crystal	space group	method	result
RhPtCuZn	F-43m	DFT-r2SCAN	Im ε_inter at ħω = 3 eV 13; Im ε_inter at ħω = 5 eV 5.4
HfZr2Pd2	P4/mbm, No. 127	DFT-r2SCAN	Im ε_inter at ħω = 0.5 eV 82; Im ε_inter at ħω = 0.75 eV 62; Im ε_inter at ħω = 1 eV 57; Im ε_inter at ħω = 1.25 eV 40; Im ε_inter at ħω = 1.5 eV 31; Im ε_inter at ħω = 2 eV 19